Calculated properties

DFT (r2SCAN) predicts that Zr2Ni2Sn [P4/mbm] has a conventional cell volume (Z = 2) of 170.8 Å³.
r²SCAN+U gives MnO [P63mc] a unit cell volume (Z = 10) of 267.0 Å³.
DFT (r2SCAN) predicts that Ba3NTe [P63/mmc] has a cell volume V (Z = 2) of 324.3 Å³.
r²SCAN+rVV10 predicts that TaRuHfO7 [P21/c] has a conventional cell volume of 468.8 Å³ and a number of formula units Z of 4.
DFT (PBEsol) gives Ba2GaTaO6 [Fm-3m] a unit-cell volume of 518.6 Å³ and a number of atoms in the cell of 40.
PET-OMat-S (machine-learned potential) gives Pt3CoCa2 [C2/m] a cell volume V of 215.7 Å³ and a number of formula units Z of 2.
r²SCAN+U+rVV10 gives V6O5F19 [P1] a unit-cell volume of 369.0 Å³ and a number of atoms in the cell of 30.
DFT (PBEsol) gives Co2PdNi4 [R-3m] a cell volume (hexagonal axes) of 234.0 Å³ and a number of atoms in the cell of 21.
DFT (r2SCAN) gives Ti2LaNaO6 [Pmn21] a unit cell volume of 230.6 Å³, a number of formula units Z of 2 and a volume per atom of 11.53 Å³.
r²SCAN+rVV10 predicts that Bi3LiO8 [Cmmm] has a volume of the unit cell of 309.8 Å³, a number of atoms in the cell of 24 and a volume per atom of 12.91 Å³.
DFT (r2SCAN) predicts that spinel Ni2ZnO4 has a unit cell volume of 546.6 Å³ and a number of atoms in the cell of 56.
SevenNet-0+D3(BJ) (machine-learned potential) gives ScSiS3 [R-3] a volume of the unit cell (hexagonal axes, Z = 6) of 610.5 Å³.
DFT (PBEsol) gives CuPt-ordered In2PAs [R3m] a unit cell volume (hexagonal axes) of 319.6 Å³ and a number of formula units Z of 3.
DFT (PBE) predicts that Cu2Fe4Nd2P5 [I4/mmm] has a cell volume (26 atoms) of 385.1 Å³.
SevenNet-0 (machine-learned potential) predicts that Ni2CuIn2 [P-3m1] has a unit cell volume (Z = 1) of 80.30 Å³.
r²SCAN+U gives Cr7O12 [R3c] a unit cell volume (hexagonal axes, Z = 6) of 1134 Å³ and a volume per atom of 9.950 Å³.
DFT (r2SCAN) predicts that Mo3Mn3B8 [Pmm2] has a volume of the conventional unit cell of 127.8 Å³ and a number of atoms in the cell of 14.
MS0 gives In4AsPBi2 [I-4] a volume of the unit cell of 514.0 Å³ and a number of formula units Z of 2.
DFT (PBEsol) predicts that ordered Ta0.5Nb0.5As [Imm2] has a conventional cell volume of 136.9 Å³ and a number of atoms in the cell of 8.
DFT (r2SCAN) gives NbCuSn [Pnma] a unit cell volume of 205.1 Å³, a number of atoms in the cell of 12 and a volume per atom of 17.09 Å³.
PET-OMat-S (machine-learned potential) predicts that PtNiAl2 [Pmn21] has a unit cell volume (Z = 2) of 111.9 Å³.
DFT (r2SCAN) predicts that Rh3RuMo2Si2 [I4mm] has a volume of the unit cell (Z = 2) of 215.7 Å³.
DFT (PBE) gives AlH3 [R-3c] a unit cell volume (hexagonal axes, 24 atoms) of 205.3 Å³ and a volume per atom of 8.555 Å³.
r²SCAN+rVV10 gives K4Na4Ni3Ga4 [P-3m1] a unit cell volume of 979.5 Å³, a number of formula units Z of 2 and a volume per atom of 32.65 Å³.